Simulation summary

Within DFT (r2SCAN), AuRbSeSO8 (P1, #1) is found to have a ρ_calc of 4.653 g/cm^3, a mean distance to the closest neighbouring atom of 1.716 Å, a cell length a of 4.261 Å, a cell parameter along the c axis of 9.067 Å, an avg. distance from S to its 4 NNs of 1.491 Å and an avg. distance from Se to its 4 NNs of 1.660 Å. Within DFT (r2SCAN), Al8Ni4Hf (I4/mmm, #139) is found to have a magnitude of C_Q(Ni) of 13.3 MHz and a highest nuclear quadrupole resonance frequency of nickel of 6.71 MHz. A15 SnZr3 (Pm-3n, #223) was studied in DFT (r2SCAN), where its elastic shear modulus equals 48.3 GPa, its modulus of elasticity equals 126 GPa, its transverse contraction ratio equals 0.30, its ρ_calc equals 7.28 g/cm^3, its bulk modulus −V(∂P/∂V) equals 106 GPa and its universal anisotropic index equals 0.44. Within r²SCAN with HSE06 band edges, interstitial H in Bi3SbO7 (P-1) (in the growth that favours it most) is found to have an energy of defect formation with the Fermi level at the gap centre of 0.42 eV.